When Li₈ZrW₆N₁₂ in C2/m is calculated with Boltzmann equation in r2SCAN (remark: without scattering by electrons), the ratio of the lattice thermal conductivity in r2SCAN at 300 K in the best direction to that in the worst is 9.3, the lattice thermal conductivity in r2SCAN at 300 K in the worst direction is 5.51 W/(m K) and the mean lattice thermal conductivity at 300 K by the Boltzmann equation in r2SCAN is 29.22 W/(m K).